[DFT-PBEsol] ordered In₀.₈Ga₀.₂Te (Immm, orthorhombic): conventional cell volume = 566.2 Å³, number of atoms in the cell = 20